Computed values

crystal, symmetry, method, Sommerfeld coefficient [mJ/(mol K²)]
tetragonal RhNiZn2, "I4/mmm, No. 139", PBEsol+DMFT, 4.716
orthorhombic ZrV2Mn, "Immm, No. 71", PBEsol+DMFT, 14.064